DFT results

crystal, space group, method, remark, result
Cu3IrIn8, Pm-3m, GGA-PBEsol, -, conventional cell volume (12 atoms) 247.7 Å³
orthorhombic Li2SiO3, "Cmc21, #36", HSE, -, conventional cell volume 235.2 Å³; number of formula units Z 4; volume per atom 9.800 Å³
monoclinic CdCaC4N4S4, "C2, #5", HSE, -, conventional cell volume 597.6 Å³; number of atoms in the cell 28
monoclinic ordered Sn0.7Ge0.3, "C2, #5", r²SCAN, -, conventional cell volume 625.8 Å³; number of atoms in the cell 20
rhombohedral In2TeS, "R-3m, #166", PET-OMAD-S (machine-learned potential), -, conventional cell volume (hexagonal axes) 304.7 Å³; number of formula units Z 3
rhombohedral Ga2In3P2As3, "R3m, #160", GGA-PBEsol, -, conventional cell volume (hexagonal axes) 747.2 Å³; number of formula units Z 3
orthorhombic AlB3N2As2, "Pmm2, #25", PET-MAD-S 1.6+D3(BJ) (machine-learned potential), -, conventional cell volume 115.0 Å³; number of formula units Z 1; volume per atom 14.38 Å³
orthorhombic Ta2NbHf2C5, "Imm2, #44", GGA-PBE, -, conventional cell volume (Z = 2) 234.2 Å³
cubic SnFe3, "Fm-3m, #225", r²SCAN, -, conventional cell volume (Z = 4) 219.5 Å³
rock-salt TiN, Fm-3m, DFT-LDA, -, conventional cell volume 72.84 Å³; number of formula units Z 4
monoclinic Y5B, "P21/c, #14", r²SCAN, -, conventional cell volume (Z = 8) 1380 Å³
tetragonal Sn2Ag3Ni3, "P-4m2, #115", PET-OMat-S (machine-learned potential), -, conventional cell volume (8 atoms) 126.8 Å³; volume per atom 15.85 Å³
monoclinic SnGe2O5, "P21/c, #14", r2SCAN+rVV10, -, conventional cell volume 366.1 Å³; number of atoms in the cell 32; volume per atom 11.44 Å³
hexagonal Zn2Cu3La, "P6/mmm, #191", r²SCAN, -, conventional cell volume 98.88 Å³; number of atoms in the cell 6
tetragonal AlFe14Si, "P4/mmm, #123", r²SCAN, -, conventional cell volume 187.5 Å³; number of formula units Z 1; volume per atom 11.72 Å³
orthorhombic GaInPAs, "Pmm2, #25", PBE+D3(BJ), -, conventional cell volume 98.11 Å³; number of atoms in the cell 4; volume per atom 24.53 Å³
Bi3SbS4O4, Amm2, r²SCAN, -, conventional cell volume 445.9 Å³; number of atoms in the cell 24
Th8C4O, P3m1, r²SCAN, -, conventional cell volume 309.1 Å³; number of atoms in the cell 13
triclinic Nb15CrNi8O48, "P1, #1", r2SCAN+U, -, conventional cell volume (Z = 1) 810.0 Å³
tetragonal CuAgHf, "P4/mmm, #123", GGA-PBEsol, -, conventional cell volume (6 atoms) 97.81 Å³
orthorhombic NiGe, "Pnma, #62", GGA-PBEsol, -, conventional cell volume 105.0 Å³; number of formula units Z 4
InAl4As2P3, R3m, DFT-LDA, -, "conventional cell volume (hexagonal axes, 30 atoms) 655.8 Å³"
rhombohedral Zn2SeTe, "R3m, #160", mBEEF, -, conventional cell volume (hexagonal axes) 310.6 Å³; number of formula units Z 3
tetragonal SnSe, "P41212, #92", r²SCAN, -, conventional cell volume (16 atoms) 443.4 Å³
Ag7Al, Pmmm, r²SCAN, -, conventional cell volume (Z = 1) 136.2 Å³
orthorhombic Mo5NbTa6, "Immm, #71", HSE, -, conventional cell volume 401.9 Å³; number of atoms in the cell 24
ilmenite SnCdO3, -, GGA-PBE, -, "conventional cell volume (hexagonal axes, Z = 6) 408.4 Å³"
Mo3Pt5, Pbam, HSE, -, conventional cell volume 240.4 Å³; number of formula units Z 2
tetragonal Cs2TeCl4Br2, "I4/mmm, #139", HSE, -, conventional cell volume (18 atoms) 651.9 Å³
NiAs-type MoN, P63/mmc, r²SCAN, -, conventional cell volume (Z = 2) 40.02 Å³
trigonal Cd2AsCl, "P3m1, #156", MACE-MPA-0 (machine-learned potential), doubtful: it relaxed to a cell whose proportions differ from the given one's by over 8%, conventional cell volume 127.6 Å³; number of formula units Z 1
monoclinic Mn3LiNaO6, "C2, #5", GGA-PBEsol, -, conventional cell volume (Z = 2) 230.0 Å³